K3YCl6 in Fm-3m was studied in r2SCAN0, where its theoretical band gap equals 7.0 eV.
Within r2SCAN+rVV10, a (10-12)-oriented HgHf2C surface in P63/mmc is found to have a surface energy of 2.3 J/m2.
TaSrN2 in P63/mmc was studied in r²SCAN, where its energy above competing phases equals 144 meV/atom, its cohesive energy equals 6.04 eV/atom and its states at Fermi level equals 0.35 per eV per atom.
Experiment gives CdS (cubic, F-43m) at ambient pressure a band gap of 2.5 eV (direct). Within GGA-PBEsol, zinc blende CdS in F-43m (at 0.5 GPa) is found to have a theoretical smallest direct gap of 1.017 eV.